Simulation summary

We ran PET-OMat-S (machine-learned potential) on Ga2Al3N2As3 (Cm) and found that its unit cell volume (20 atoms) is 356.7 Å³.
When NaB15 (Imma) is calculated with MS2, the unit cell volume (Z = 4) is 500.5 Å³.
We ran MACE-MPA-0+D3(BJ) (machine-learned potential) on BiSbSe3 (R3m, No. 160) and found that its unit cell volume (hexagonal axes, 15 atoms) is 409.3 Å³ and its volume per atom is 27.29 Å³.
When H4Sn (I-43m, No. 217) is calculated with SevenNet-0+D3(BJ) (machine-learned potential), the unit cell volume is 191.8 Å³ and the number of formula units Z is 2.
We ran r²SCAN on Au3Bi2Cs3 (Ibam, No. 72) and found that its unit cell volume is 1353 Å³, its number of formula units Z is 4 and its volume per atom is 42.29 Å³.
When Hf2Mn7 (C2) is calculated with r²SCAN, the unit cell volume is 560.2 Å³ and the number of formula units Z is 4.
We ran SevenNet-l3i5 (machine-learned potential) on AlGaInP3 (P3m1, No. 156) and found that its unit cell volume is 135.2 Å³ and its number of atoms in the cell is 6.
When CrTe6Ti3 (R-3, No. 148) is calculated with r²SCAN, the unit cell volume (hexagonal axes, Z = 3) is 786.0 Å³.
We ran r2SCAN+D3(BJ) on Na2CdF2Cl2 (P4/mmm) and found that its unit cell volume (7 atoms) is 164.1 Å³.
We ran r²SCAN on CuO7Rb4Si2 (P-1, No. 2) and found that its unit cell volume (Z = 1) is 259.1 Å³.
When Ac2BiI2 (R-3m, No. 166) is calculated with vdW-DF3-opt2, the unit cell volume (hexagonal axes) is 641.2 Å³ and the number of atoms in the cell is 15.
When BiIO3Te (P21/c, No. 14) is calculated with HSE06+D3, the unit cell volume is 481.4 Å³ and the number of atoms in the cell is 24.
When LiNa3NpO5 (Cm, No. 8) is calculated with GGA-PBEsol, the unit cell volume (20 atoms) is 246.4 Å³.
When cubic BaO3Sn is calculated with rigid-ion Morse (force field), the unit cell volume is 70.20 Å³, the number of atoms in the cell is 5 and the volume per atom is 14.04 Å³.
We ran GGA-PBEsol on C3N2Zr6 (C2/m, No. 12) and found that its unit cell volume is 297.6 Å³ and its number of atoms in the cell is 22.
We ran r2SCAN+rVV10 on AuP2Y (I-4m2, No. 119) and found that its unit cell volume (Z = 2) is 157.6 Å³.
We ran r²SCAN on Tl-2234 (Ba2Ca3Cu4O12Tl2) and found that its unit cell volume is 629.3 Å³ and its number of atoms in the cell is 46.
When Ca2MgN4W (Pmn21, No. 31) is calculated with HSE06, the unit cell volume is 246.3 Å³ and the number of formula units Z is 2.
We ran GGA-PBE on H6HgZr (R-3m, No. 166) and found that its unit cell volume (hexagonal axes) is 197.7 Å³ and its number of atoms in the cell is 24.
When AgAlLiSc (F-43m, No. 216) is calculated with mBEEF, the unit cell volume (16 atoms) is 268.8 Å³.
We ran r2SCAN+U+rVV10 on Br6InRb2Ti (P21/c, No. 14) and found that its unit cell volume (Z = 2) is 681.0 Å³ and its volume per atom is 34.05 Å³.
When Ga2GeTe2 (P3m1, No. 156) is calculated with r2SCAN+rVV10, the unit cell volume (10 atoms) is 287.8 Å³.
We ran PET-OMAD-S (machine-learned potential) on Hf3S4Ti (Fmm2, No. 42) and found that its unit cell volume is 516.6 Å³ and its number of formula units Z is 4.
When LaNiZn2 (R3m, No. 160) is calculated with r²SCAN, the unit cell volume (hexagonal axes) is 235.0 Å³, the number of atoms in the cell is 12 and the volume per atom is 19.58 Å³.
We ran MS-B86bl on IrSi (Pmmn) and found that its unit cell volume is 53.76 Å³ and its number of atoms in the cell is 4.
When ZrN (P63/mmc) is calculated with r²SCAN, the unit cell volume is 48.24 Å³ and the number of atoms in the cell is 4.
We ran r2SCAN+rVV10 on SV (Cmcm, No. 63) and found that its unit cell volume (8 atoms) is 124.2 Å³.
When rock-salt HfN is calculated with r2SCAN+D3, the unit cell volume is 91.84 Å³ and the number of formula units Z is 4.
When HgZn3Se3Te (P3m1) is calculated with HISS, the unit cell volume is 204.1 Å³ and the number of formula units Z is 1.
When GeMg2P4Sn (I-4, No. 82) is calculated with SCAN+rVV10, the unit cell volume is 371.9 Å³ and the number of formula units Z is 2.
We ran GGA-PBEsol on CdNa2Pb (Cmcm, No. 63) and found that its unit cell volume (Z = 4) is 449.3 Å³.
When cubic Ag2O is calculated with r²SCAN, the unit cell volume (Z = 2) is 107.6 Å³ and the volume per atom is 17.94 Å³.